First-principles data

Ca3USc2P6 [C2/m]
functional: HSE06
theoretical band gap: 1.43 eV

SnV4O12 [C2]
functional: r²SCAN
maximum longitudinal piezoelectric stress coefficient: 0.36 C/m2
largest longitudinal piezoelectric modulus d: 11.3 pC/N
largest shear component of the piezoelectric strain tensor: 15.4 pC/N
absolute hydrostatic piezoelectric constant dh: 3.8 pC/N
effective g33 along the optimum direction: 157 mV m/N
largest squared electromechanical coupling coefficient for thickness vibration: 3.0 %

Nb6FeAs2 [P-62m], (10-10) facet, 6.1 Å film
functional: r²SCAN
surface formation energy: 1.80 J/m²

CaMg(PO4)F [C2/c], conduction-band electrons
functional: HSE06 + SOC
Seebeck coefficient S at T = 600 K and doping concentration 1e+18 cm⁻³: -493 μV K⁻¹
Seebeck coefficient S at T = 600 K and doping concentration 1e+19 cm⁻³: -298 μV K⁻¹
Seebeck coefficient S at T = 600 K and doping concentration 1e+20 cm⁻³: -124 μV K⁻¹

Ti2CuZn [P4/mmm]
functional: r²SCAN
free-carrier plasma energy without interband screening: 2.90 eV
smallest principal value of unscreened ħω_p: 2.08 eV
lowest bulk plasmon energy: 14.65 eV
plasmonic figure of merit −ε′/ε″ at 633 nm: 0.05
solar absorptance at zero transmittance: 46 %
visible light transmittance of a 10 nm film: 27 %

SnSbS2Br [P21/m]
functional: r²SCAN+rVV10
theoretical lowest direct bandgap: 1.62 eV
bandgap calculated with spin–orbit coupling (SOC): 1.27 eV

LuInF6 [Fm-3m]
functional: r²SCAN
mean Bader charge on lutetium atoms: 2.40 e
mean Bader charge on indium atoms: 2.26 e
mean Bader charge on fluorine atoms: -0.78 e

Ba2HCl3 [Ibam]
functional: r²SCAN+rVV10
Vzz at the Ba nucleus: -5.60 ×10²¹ V/m²
Ba quadrupolar asymmetry parameter ηQ: 0.09
magnitude of CQ(Ba): 31.9 MHz
highest NQR transition frequency for Ba: 16.0 MHz
Vzz at the H nucleus: 0.039 ×10²¹ V/m²
H quadrupolar asymmetry parameter ηQ: 0.94

VPt8 [I4/mmm]
functional: r²SCAN
V root mean square displacement (1D RMSD) at 298 K: 0.075 Å
Pt root mean square displacement (1D RMSD) at 298 K: 0.066 Å

CsHS2O7 [P-1]
functional: r²SCAN
elastic modulus c24: -0.4 GPa
elastic modulus c25: 1.6 GPa
elastic modulus c26: 1.0 GPa
elastic modulus c34: 0.4 GPa
elastic modulus c35: -1.6 GPa
elastic modulus c36: -0.7 GPa

ScIrPdGa [F-43m]
functional: r²SCAN
ωp: 5.50 eV
root mean square (RMS) electron velocity on the Fermi surface: 5.96 ×10⁵ m/s
bulk resistivity × electron mean free path: 9.87 ×10⁻¹⁶ Ω m²

C6H5N3 [P21/m]
functional: r²SCAN+rVV10
average Bader volume of C: 10.7 Å³
average Bader volume of H: 4.6 Å³
average Bader volume of N: 16.0 Å³